formula & symmetry & method & result \\
\hline
LiSrB$_9$O$_{15}$ & R3c & r2SCAN + spin-orbit coupling & spin-splitting energy ΔE (VB) 0.00 meV; conduction band spin-splitting energy 0.00 meV \\
Tl$_2$SrV$_2$O$_7$ & R32 & r2SCAN + spin-orbit coupling & spin-splitting energy ΔE (VB) 0.00 meV; conduction band spin-splitting energy 15 meV; linear spin-splitting coefficient of the conduction band 0.10 eV Å \\
CsBiMgSe3 & P21/m & r2SCAN + spin-orbit coupling & spin-splitting energy ΔE (VB) 0.00 meV; spin-splitting parameter α of the valence band 0.00 eV Å; conduction band spin-splitting energy 0.00 meV; linear spin-splitting coefficient of the conduction band 0.00 eV Å \\
Sr$_5$CaBr$_{12}$ & C2/m & r2SCAN + spin-orbit coupling & spin-splitting energy ΔE (VB) 0.00 meV; spin-splitting parameter α of the valence band 0.00 eV Å; conduction band spin-splitting energy 0.00 meV; linear spin-splitting coefficient of the conduction band 0.00 eV Å \\
Hg2ZrS2 & P-3m1 & r2SCAN + spin-orbit coupling & spin-splitting energy ΔE (VB) 0.00 meV; spin-splitting parameter α of the valence band 0.00 eV Å; conduction band spin-splitting energy 0.00 meV; linear spin-splitting coefficient of the conduction band 0.00 eV Å \\
PtScTaO6 & P42nm & r2SCAN + spin-orbit coupling & spin-splitting energy ΔE (VB) 24 meV; conduction band spin-splitting energy 0.00 meV; linear spin-splitting coefficient of the conduction band 0.11 eV Å \\
elpasolite Cs$_2$NaLaCl$_6$ & - & r2SCAN + spin-orbit coupling & spin-splitting energy ΔE (VB) 0.00 meV; spin-splitting parameter α of the valence band 0.00 eV Å; conduction band spin-splitting energy 0.00 meV; linear spin-splitting coefficient of the conduction band 0.00 eV Å \\
PtBr$_2$ & R-3m & r2SCAN + spin-orbit coupling & spin-splitting energy ΔE (VB) 0.00 meV; spin-splitting parameter α of the valence band 0.00 eV Å; conduction band spin-splitting energy 0.00 meV; linear spin-splitting coefficient of the conduction band 0.00 eV Å \\
In$_2$ZrI$_6$ & R-3 & r2SCAN + spin-orbit coupling & spin-splitting energy ΔE (VB) 0.00 meV; spin-splitting parameter α of the valence band 0.00 eV Å; conduction band spin-splitting energy 0.00 meV; linear spin-splitting coefficient of the conduction band 0.00 eV Å \\
Lu$_{15}$YO$_{24}$ & C2 & r2SCAN + spin-orbit coupling & spin-splitting energy ΔE (VB) 0.00 meV; conduction band spin-splitting energy 0.00 meV \\
TlTiHF$_6$ & P1 & r2SCAN + spin-orbit coupling & spin-splitting energy ΔE (VB) 0.00 meV; conduction band spin-splitting energy 0.00 meV \\
SrCaGe$_2$O$_6$ & C2/c & r2SCAN + spin-orbit coupling & spin-splitting energy ΔE (VB) 0.00 meV; spin-splitting parameter α of the valence band 0.00 eV Å; conduction band spin-splitting energy 0.00 meV; linear spin-splitting coefficient of the conduction band 0.00 eV Å \\
Li$_2$Ba$_6$Pb$_3$(P$_4$O$_{13}$)$_2$(P$_2$O$_7$)$_2$ & P-1 & r2SCAN + spin-orbit coupling & spin-splitting energy ΔE (VB) 0.00 meV; spin-splitting parameter α of the valence band 0.00 eV Å; conduction band spin-splitting energy 0.00 meV; linear spin-splitting coefficient of the conduction band 0.00 eV Å \\
Ac$_2$InSbO$_7$ & Imma & r2SCAN + spin-orbit coupling & spin-splitting energy ΔE (VB) 0.00 meV; spin-splitting parameter α of the valence band 0.00 eV Å; conduction band spin-splitting energy 0.00 meV; linear spin-splitting coefficient of the conduction band 0.00 eV Å \\
CuScAs2O7 & C2, No. 5 & r2SCAN + spin-orbit coupling & spin-splitting energy ΔE (VB) 9 meV; spin-splitting parameter α of the valence band 0.05 eV Å; conduction band spin-splitting energy 0.00 meV \\
CdSbO2I & P21/m & r2SCAN + spin-orbit coupling & spin-splitting energy ΔE (VB) 0.00 meV; spin-splitting parameter α of the valence band 0.00 eV Å; conduction band spin-splitting energy 0.00 meV; linear spin-splitting coefficient of the conduction band 0.00 eV Å \\
TaFeAs & F-43m & r2SCAN + spin-orbit coupling & spin-splitting energy ΔE (VB) 0.00 meV; spin-splitting parameter α of the valence band 0.13 eV Å; conduction band spin-splitting energy 0.00 meV \\
SrHgAl2Br8 & R-3 & r2SCAN + spin-orbit coupling & spin-splitting energy ΔE (VB) 0.00 meV; spin-splitting parameter α of the valence band 0.00 eV Å; conduction band spin-splitting energy 0.00 meV; linear spin-splitting coefficient of the conduction band 0.00 eV Å \\
Na2BO2(OH) & Pnma & r2SCAN + spin-orbit coupling & spin-splitting energy ΔE (VB) 0.00 meV; spin-splitting parameter α of the valence band 0.00 eV Å; conduction band spin-splitting energy 0.00 meV; linear spin-splitting coefficient of the conduction band 0.00 eV Å \\
C$_{10}$H$_8$N$_2$O$_6$V$_2$Zn & P-1 & r2SCAN + spin-orbit coupling & spin-splitting energy ΔE (VB) 0.00 meV; spin-splitting parameter α of the valence band 0.00 eV Å; conduction band spin-splitting energy 0.00 meV; linear spin-splitting coefficient of the conduction band 0.00 eV Å \\
CsTl$_2$VSe$_4$ & I-42m & r2SCAN + spin-orbit coupling & spin-splitting energy ΔE (VB) 10 meV; spin-splitting parameter α of the valence band 0.35 eV Å; conduction band spin-splitting energy 3 meV; linear spin-splitting coefficient of the conduction band 0.08 eV Å \\
PtIn$_{10}$S$_{10}$ & Pbam & r2SCAN + spin-orbit coupling & spin-splitting energy ΔE (VB) 0.00 meV; spin-splitting parameter α of the valence band 0.00 eV Å; conduction band spin-splitting energy 0.00 meV; linear spin-splitting coefficient of the conduction band 0.00 eV Å \\
CaB$_2$O$_4$ & Pbcn & r2SCAN + spin-orbit coupling & spin-splitting energy ΔE (VB) 0.00 meV; spin-splitting parameter α of the valence band 0.00 eV Å; conduction band spin-splitting energy 0.00 meV; linear spin-splitting coefficient of the conduction band 0.00 eV Å \\
C$_{20}$H$_{18}$N$_4$ & P-1 & r2SCAN + spin-orbit coupling & spin-splitting energy ΔE (VB) 0.00 meV; spin-splitting parameter α of the valence band 0.00 eV Å; conduction band spin-splitting energy 0.00 meV; linear spin-splitting coefficient of the conduction band 0.00 eV Å \\
Na$_3$Cd$_3$ReO$_8$ & R-3m & r2SCAN + spin-orbit coupling & spin-splitting energy ΔE (VB) 0.00 meV; spin-splitting parameter α of the valence band 0.00 eV Å; conduction band spin-splitting energy 0.00 meV; linear spin-splitting coefficient of the conduction band 0.00 eV Å \\
Na3WO3N & Pmn21 & r2SCAN + spin-orbit coupling & spin-splitting energy ΔE (VB) 0.00 meV; conduction band spin-splitting energy 0.00 meV \\
C$_{20}$H$_{16}$Cl$_2$N$_2$O$_4$Zn$_2$ & P-1 & r2SCAN + spin-orbit coupling & spin-splitting energy ΔE (VB) 0.00 meV; spin-splitting parameter α of the valence band 0.00 eV Å; conduction band spin-splitting energy 0.00 meV; linear spin-splitting coefficient of the conduction band 0.00 eV Å \\
RbLiHg$_2$Cl$_6$ & R-3 & r2SCAN + spin-orbit coupling & spin-splitting energy ΔE (VB) 0.00 meV; spin-splitting parameter α of the valence band 0.00 eV Å; conduction band spin-splitting energy 0.00 meV; linear spin-splitting coefficient of the conduction band 0.00 eV Å \\
Na$_4$CdZnSi$_4$O$_{12}$ & C2 & r2SCAN + spin-orbit coupling & spin-splitting energy ΔE (VB) 3 meV; spin-splitting parameter α of the valence band 0.05 eV Å; conduction band spin-splitting energy 0.00 meV \\
CdAs & Pbca & r2SCAN + spin-orbit coupling & spin-splitting energy ΔE (VB) 0.00 meV; spin-splitting parameter α of the valence band 0.00 eV Å; conduction band spin-splitting energy 0.00 meV; linear spin-splitting coefficient of the conduction band 0.00 eV Å \\
Mg$_4$N$_2$S & Cmcm & r2SCAN + spin-orbit coupling & spin-splitting energy ΔE (VB) 0.00 meV; spin-splitting parameter α of the valence band 0.00 eV Å; conduction band spin-splitting energy 0.00 meV; linear spin-splitting coefficient of the conduction band 0.00 eV Å \\
BaB$_4$S$_7$ & Pmn2$_1$ & r2SCAN + spin-orbit coupling & spin-splitting energy ΔE (VB) 0.00 meV; conduction band spin-splitting energy 0.00 meV \\